DFT results

Compound  Symmetry  Theory  Result
IrRuBaO<sub>6</sub>  P312, no. 149  MACE-MPA-0 (machine-learned potential)  cell volume 142.3 Å³; number of atoms in the cell 9
Ag<sub>5</sub>H<sub>4</sub>F  C2/m, no. 12  DFT (PBEsol)  unit-cell volume (Z = 2) 220.2 Å³